Computed values

Formula, Space group, Theory, Result
NiB12H12, C2/c, r2SCAN+rVV10, Vzz at the Ni nucleus -4.15 ×10²¹ V/m²; (Vxx − Vyy)/Vzz at the Ni site 0.02; abs(CQ) for Ni 16.3 MHz; highest NQR transition frequency for Ni 8.14 MHz
ZnTiF6·6H2O, No. 148, r2SCAN+rVV10, Vzz at the F nucleus 4.18 ×10²¹ V/m²; (Vxx − Vyy)/Vzz at the F site 0.50
RbLiNpS3, No. 63, r2SCAN+rVV10, Vzz at the Rb nucleus 2.31 ×10²¹ V/m²; (Vxx − Vyy)/Vzz at the Rb site 0.03; abs(CQ) for Rb 7.46 MHz; highest NQR transition frequency for Rb 3.73 MHz; Vzz at the Li nucleus 0.056 ×10²¹ V/m²; (Vxx − Vyy)/Vzz at the Li site 0.89
C15H15N5O3Zn, No. 2, r2SCAN+rVV10, Vzz at the Zn nucleus -3.83 ×10²¹ V/m²; (Vxx − Vyy)/Vzz at the Zn site 0.21; abs(CQ) for Zn 11.3 MHz; highest NQR transition frequency for Zn 3.36 MHz